Simulation summary

formula & space group & theory & unit cell volume (8 atoms) [Å³] \\
\hline
Pb2SnZnSe4 & Pm & PBEsol & 240.0 \\